Computed values

amorphous Al42P26Si23Ti9 oxide
functional: r²SCAN+rVV10
remark: a learned potential made the glass
ρ: 2.552 g cm⁻³
Young's modulus of elasticity: 77.528 GPa
average cation coordination number: 4.149
average bond length: 1.688 Å
energy of formation from the elements: -2.922 eV/atom